compound & space group & system & functional & result & expt. \\
\hline
beta-triuranium octoxide (U3O8) & - & - & r2SCAN+U & vibrational entropy (50 K) 22 J/(mol K); vibrational entropy (100 K) 76 J/(mol K); vibrational entropy (200 K) 183 J/(mol K); vibrational entropy (298 K) 266 J/(mol K); vibrational entropy (600 K) 438 J/(mol K); vibrational entropy (1000 K) 573 J/(mol K) & U3O8 (Amm2): standard entropy = 282 J/(mol K) (298.15 K) \\
trigonal Sc2InN3 & P-3m1 & - & DFT (PBEsol) & entropy at 298.15 K 111.36 J/(mol K) & - \\
orthorhombic Ta2WVS8 & Imm2 & at a pressure of 1.5 GPa & PBEsol+DMFT & electronic heat capacity coefficient γ 18.54 mJ/(mol K²) & - \\
tetragonal AgMg2GaTe4 & I-42m & - & r2SCAN+rVV10 & vibrational entropy (50 K) 64.8 J/(mol K); vibrational entropy (100 K) 144.0 J/(mol K); vibrational entropy (200 K) 256.8 J/(mol K); vibrational entropy (298 K) 330.4 J/(mol K); vibrational entropy (600 K) 466.4 J/(mol K); vibrational entropy (1000 K) 567.2 J/(mol K) & - \\
orthorhombic Mn4Co3Ru & Pmmm & - & DFT (r2SCAN) & energy above hull 88 meV/atom; cohesive energy 4.27 eV/atom; states at Fermi level 0.76 per eV per atom; unenhanced Sommerfeld coefficient 14.32 mJ/(mol K²); density 8.60 g/cm³ & - \\
Ni2RuIr & I-4m2 & - & DFT (r2SCAN) & energy above hull 41 meV/atom; cohesive energy 5.67 eV/atom; states at Fermi level 0.87 per eV per atom; unenhanced Sommerfeld coefficient 8.16 mJ/(mol K²); density 14 g/cm³; formation energy with spin-orbit coupling 0.009 eV/atom & - \\
langasite-type Ba3Ga2Ge4O14 & - & - & DFT (r2SCAN) & isochoric heat capacity (50 K) 83 J/(mol K); isochoric heat capacity (100 K) 200 J/(mol K); isochoric heat capacity (200 K) 350 J/(mol K); isochoric heat capacity (298 K) 435 J/(mol K); isochoric heat capacity (600 K) 527 J/(mol K); isochoric heat capacity (1000 K) 557 J/(mol K) & - \\
orthorhombic HgSnBi2 & Pmmn & - & r2SCAN+rVV10 & energy above hull 95 meV/atom; cohesive energy 2.23 eV/atom; states at Fermi level 0.43 per eV per atom; unenhanced Sommerfeld coefficient 4.04 mJ/(mol K²); density 10.53 g/cm³; formation energy with spin-orbit coupling 0.087 eV/atom & - \\
orthorhombic PdAsSe & Pca21 & - & DFT (r2SCAN) & energy above hull 0.0 meV/atom; cohesive energy 3.55 eV/atom; states at Fermi level 0.55 per eV per atom; unenhanced Sommerfeld coefficient 3.87 mJ/(mol K²); density 7.46 g/cm³ & PdAsSe (kalungaite, Pa-3): density = 7.59 g/cm³ (calculated from X-ray cell, natural mineral) \\
SrAu5Sn2 & Immm & - & DFT (r2SCAN) & energy above hull 35 meV/atom; cohesive energy 3.55 eV/atom; states at Fermi level 0.34 per eV per atom; unenhanced Sommerfeld coefficient 6.40 mJ/(mol K²); density 11.95 g/cm³; formation energy with spin-orbit coupling -0.369 eV/atom & - \\
monoclinic Ti8TaBi2 & C2/m & - & DFT (r2SCAN) & energy above hull 21 meV/atom; cohesive energy 4.66 eV/atom; states at Fermi level 0.61 per eV per atom; unenhanced Sommerfeld coefficient 15.9 mJ/(mol K²); density 7.99 g/cm³; formation energy with spin-orbit coupling -0.095 eV/atom & - \\
rhombohedral Nb3Mo3SnGe & R3 & - & a learned potential, harmonic, on a structure that the potential relaxed and DFT didn't & ratio of the lowest phonon gap's upper edge to its lower (1 if there is no gap) by a learned potential 1; zero-point energy by a learned potential 34.8 meV per atom; vibrational entropy at 298 K by a learned potential 236.0 J/(mol K) & - \\